Calculated properties

With PET-OMat-S+D3(BJ) (machine-learned potential), we obtain for cubic AlN in F-43m, no. 216 a volume of the unit cell of 83.51 Å³ and a number of formula units Z of 4.

With GGA-PBE, we obtain for rhombohedral GeSc2Te4 in R-3m, no. 166 a unit-cell volume (hexagonal axes) of 680.0 Å³, a number of atoms in the cell of 21 and a volume per atom of 32.38 Å³.

With GGA-PBEsol, we obtain for trigonal Ti2TaSiC4 in P3m1, no. 156 a conventional cell volume of 99.95 Å³ and a number of formula units Z of 1.

Calculations on SrPr3Te4 in Pm-3m with r²SCAN yield a cell volume of 270.2 Å³ and a number of formula units Z of 1.